Simulation summary

crystal; symmetry; functional; semilocal E_g(surface)/E_g(bulk) [%]
BaCuScS3; Cmcm; derived from a search for surface states (r2SCAN); 100